{"formula": "CsKMg2BiSb", "sg": "Aem2", "case": "on the lattice of RbKMg2BiSb", "xc": "GW (G0W0@r2SCAN)", "calculated min. direct gap [eV]": 1.702}
{"formula": "LuSeF", "sg": "P4/nmm", "case": "on the lattice of LaSeF", "xc": "SCAN+rVV10", "calculated min. direct gap [eV]": 2.014}
{"formula": "Co4 Mg1 S8 Zn1", "sg": "F-43m", "case": "(111) plane strained biaxially by -3%, remaining dimensions unchanged", "xc": "GW (G0W0@r2SCAN)", "calculated min. direct gap [eV]": 1.452}
{"formula": "Ba2 Hf2 O8 Zr1", "sg": "C2/m", "xc": "evGW0@PBEsol", "calculated min. direct gap [eV]": 6.108}
{"formula": "Cd6 Se5 Te3 Zn2", "sg": "P3m1", "xc": "DFT-HSE06", "calculated min. direct gap [eV]": 0.890}
{"formula": "NaAlSe2", "sg": "C2/c", "case": "-0.8% biaxial strain in the (001) plane", "xc": "DFT-r2SCAN", "calculated min. direct gap [eV]": 3.296}
{"formula": "C1 S2", "sg": "Cmce", "xc": "DD-r2SCANH", "calculated min. direct gap [eV]": 5.780, "median optical transition energy [eV]": 7.109}
{"formula": "Pb3 S3 Se2 Sn2", "sg": "R3m", "case": "P = 0.5 GPa", "xc": "revPBE0+SOC", "calculated min. direct gap [eV]": 1.186}